Computed values

Within PET-OMAD-S+D3(BJ) (machine-learned potential), In₆Te₅S (space group Cm, no. 8) is found to have a conventional cell volume of 759.0 Å³ and a number of formula units Z of 2.

ScSI (space group Pmmn) was studied in RPBE, where its conventional cell volume equals 227.6 Å³ and its number of formula units Z equals 2.

Within GGA-PBE, GdBS₃ (space group Pna2₁, no. 33) is found to have a conventional cell volume of 395.6 Å³ and a number of atoms in the cell of 20.

Within EAM (force field), Ta3AgAu (space group I4mm) (remark: doubtful: it relaxed to a cell whose proportions differ from the given one's by over 8%) is found to have a conventional cell volume of 182.4 Å³, a number of formula units Z of 2 and a volume per atom of 18.24 Å³.

Na₂Ca₃Sb₄ (space group P2₁, no. 4) was studied in r²SCAN+rVV10, where its conventional cell volume equals 521.8 Å³ and its number of atoms in the cell equals 18.

CsZnInBr₅Cl (space group P1, no. 1) was studied in r²SCAN, where its conventional cell volume (9 atoms) equals 327.9 Å³ and its volume per atom equals 36.43 Å³.

Cu2Mo2S5 (space group P21/c) was studied in r²SCAN+rVV10, where its conventional cell volume equals 1240 Å³, its number of formula units Z equals 8 and its volume per atom equals 17.22 Å³.

Ag₂Cu₇ (space group C2/m, no. 12) was studied in GGA-PBEsol, where its conventional cell volume (18 atoms) equals 226.4 Å³.